First-principles data

Within PET-OMAD-S (machine-learned potential), In2BrCl in Pm is found to have a unit-cell volume (4 atoms) of 116.6 Å³ and a volume per atom of 29.15 Å³.

Within r2SCAN, Er2H6Ni in No. 139 is found to have a unit-cell volume of 150.5 Å³ and a number of formula units Z of 2.

BaScZn in No. 123 was studied in r2SCAN, where its unit-cell volume equals 176.7 Å³ and its number of atoms in the cell equals 6.

SSeZn2 in No. 166 was studied in PBE, where its unit-cell volume (hexagonal axes) equals 215.7 Å³ and its number of formula units Z equals 3.

Within r2SCAN, LuMgNO in No. 123 is found to have a unit-cell volume of 47.69 Å³ and a number of atoms in the cell of 4.

Ca2Zn4S2TeSe3 in C2 was studied in PBEsol, where its unit-cell volume equals 615.8 Å³ and its number of formula units Z equals 2.

AsBa2O6Ta in No. 225 was studied in PBE, where its unit-cell volume equals 583.5 Å³, its number of formula units Z equals 4 and its volume per atom equals 14.59 Å³.

Within vdW-DF3-opt1, Sc2FeCuCo4C2 in I4/mmm is found to have a unit-cell volume of 218.4 Å³ and a number of atoms in the cell of 20.